{"formula": "Ti(SeO3)2", "sg": "R3, no. 146", "xc": "r²SCAN+rVV10", "bulk-to-shear modulus ratio": 1.52, "longitudinal sound velocity vL [km/s]": 4.03, "shear sound velocity [km/s]": 2.39, "mean sound velocity vm [km/s]": 2.64, "Debye temperature [K]": 326, "κph,min [W/m·K]": 0.84}
{"formula": "BiSbTe3", "sg": "P2_1/m, no. 11", "xc": "r²SCAN+rVV10", "bulk-to-shear modulus ratio": 2.08, "longitudinal sound velocity vL [km/s]": 2.56, "shear sound velocity [km/s]": 1.38, "mean sound velocity vm [km/s]": 1.54, "Debye temperature [K]": 140, "κph,min [W/m·K]": 0.27}
{"formula": "CoTa2Se6", "sg": "P-1, no. 2", "xc": "r²SCAN+rVV10", "remark": "metallic, and in good metals electrons carry most of the heat", "bulk-to-shear modulus ratio": 1.93, "longitudinal sound velocity vL [km/s]": 3.01, "shear sound velocity [km/s]": 1.67, "mean sound velocity vm [km/s]": 1.86, "Debye temperature [K]": 197, "κph,min [W/m·K]": 0.45}
{"formula": "C10H8Br2Fe", "sg": "P21", "xc": "r²SCAN+rVV10", "bulk-to-shear modulus ratio": 1.77, "longitudinal sound velocity vL [km/s]": 2.91, "shear sound velocity [km/s]": 1.65, "mean sound velocity vm [km/s]": 1.84, "Debye temperature [K]": 244, "κph,min [W/m·K]": 0.69}
{"formula": "Ti4PdAl", "sg": "P4/mmm, no. 123", "xc": "DFT-r2SCAN", "remark": "metallic, and in good metals electrons carry most of the heat", "bulk-to-shear modulus ratio": 2.30, "longitudinal sound velocity vL [km/s]": 6.20, "shear sound velocity [km/s]": 3.25, "mean sound velocity vm [km/s]": 3.64, "Debye temperature [K]": 428, "κph,min [W/m·K]": 1.1}
{"formula": "DyIr3B2", "sg": "P6/mmm", "xc": "DFT-r2SCAN", "remark": "metallic, and in good metals electrons carry most of the heat", "bulk-to-shear modulus ratio": 1.97, "longitudinal sound velocity vL [km/s]": 5.32, "shear sound velocity [km/s]": 2.93, "mean sound velocity vm [km/s]": 3.26, "Debye temperature [K]": 410, "κph,min [W/m·K]": 1.1}
{"formula": "Ba2Pd2Sn", "sg": "Fdd2", "xc": "DFT-r2SCAN", "remark": "metallic, and in good metals electrons carry most of the heat", "bulk-to-shear modulus ratio": 2.66, "longitudinal sound velocity vL [km/s]": 3.03, "shear sound velocity [km/s]": 1.51, "mean sound velocity vm [km/s]": 1.70, "Debye temperature [K]": 165, "κph,min [W/m·K]": 0.36}
{"formula": "Sc3Zn2Sn", "sg": "Cmmm, no. 65", "xc": "DFT-r2SCAN", "remark": "metallic, and in good metals electrons carry most of the heat", "bulk-to-shear modulus ratio": 2.28, "longitudinal sound velocity vL [km/s]": 4.82, "shear sound velocity [km/s]": 2.53, "mean sound velocity vm [km/s]": 2.83, "Debye temperature [K]": 312, "κph,min [W/m·K]": 0.75}
{"formula": "C6H18SSi2", "sg": "C2/c, no. 15", "xc": "r²SCAN+rVV10", "bulk-to-shear modulus ratio": 2.45, "longitudinal sound velocity vL [km/s]": 3.15, "shear sound velocity [km/s]": 1.62, "mean sound velocity vm [km/s]": 1.81, "Debye temperature [K]": 252, "κph,min [W/m·K]": 0.77}
{"formula": "PdTa4S8", "sg": "P63/mmc", "xc": "DFT-r2SCAN", "remark": "metallic, and in good metals electrons carry most of the heat", "bulk-to-shear modulus ratio": 1.94, "longitudinal sound velocity vL [km/s]": 4.23, "shear sound velocity [km/s]": 2.34, "mean sound velocity vm [km/s]": 2.60, "Debye temperature [K]": 293, "κph,min [W/m·K]": 0.71}
{"formula": "Sr4BiAs2", "sg": "I-42d", "xc": "r²SCAN+rVV10", "remark": "metallic, and in good metals electrons carry most of the heat", "bulk-to-shear modulus ratio": 2.26, "longitudinal sound velocity vL [km/s]": 3.37, "shear sound velocity [km/s]": 1.78, "mean sound velocity vm [km/s]": 1.99, "Debye temperature [K]": 186, "κph,min [W/m·K]": 0.38}
{"formula": "Rb2AgSbS4", "sg": "P2_1/c, no. 14", "xc": "r²SCAN+rVV10", "bulk-to-shear modulus ratio": 2.23, "longitudinal sound velocity vL [km/s]": 3.23, "shear sound velocity [km/s]": 1.71, "mean sound velocity vm [km/s]": 1.91, "Debye temperature [K]": 187, "κph,min [W/m·K]": 0.40}
{"formula": "TiVN2", "sg": "P4/mmm, no. 123", "xc": "DFT-r2SCAN", "remark": "metallic, and in good metals electrons carry most of the heat", "bulk-to-shear modulus ratio": 1.44, "longitudinal sound velocity vL [km/s]": 9.80, "shear sound velocity [km/s]": 5.89, "mean sound velocity vm [km/s]": 6.52, "Debye temperature [K]": 923, "κph,min [W/m·K]": 2.7}
{"formula": "TmWO4Br", "sg": "P-1, no. 2", "xc": "DFT-r2SCAN", "bulk-to-shear modulus ratio": 2.28, "longitudinal sound velocity vL [km/s]": 3.86, "shear sound velocity [km/s]": 2.03, "mean sound velocity vm [km/s]": 2.27, "Debye temperature [K]": 261, "κph,min [W/m·K]": 0.66}
{"formula": "ordered Ta0.5Nb0.5W2", "sg": "C2/m, no. 12", "xc": "DFT-r2SCAN", "remark": "metallic, and in good metals electrons carry most of the heat", "bulk-to-shear modulus ratio": 2.18, "longitudinal sound velocity vL [km/s]": 5.10, "shear sound velocity [km/s]": 2.72, "mean sound velocity vm [km/s]": 3.04, "Debye temperature [K]": 355, "κph,min [W/m·K]": 0.90}
{"formula": "C6H7NS", "sg": "Pc, no. 7", "xc": "r²SCAN+rVV10", "bulk-to-shear modulus ratio": 2.60, "longitudinal sound velocity vL [km/s]": 4.03, "shear sound velocity [km/s]": 2.03, "mean sound velocity vm [km/s]": 2.28, "Debye temperature [K]": 316, "κph,min [W/m·K]": 0.98}